Simulation summary

1L GaS supported on Ti2CCl2 by r²SCAN+rVV10 with HSE06 band edges (remark: this method failed a lab check: a barrier's change between two contacts, against spectra) => Schottky barrier Φ_n 1.04 eV, Schottky barrier Φ_p 2.23 eV
N substituting for Si at the NiSi(101)/Si(111) interface, incorporated dose: 1.95x10^14 at/cm2 by DFT-r2SCAN (remark: another sort of site lies lower; an idealized interface; this method failed its lab check) => Schottky barrier height for electrons, φ_Bn 0.62 eV, p-type SBH 0.16 eV